{"formula": "perovskite GdGaO3", "case": "Ag_i", "xc": "r2SCAN", "remark": "with the framework broken", "binding energy of one added Ag atom [eV]": -7.69}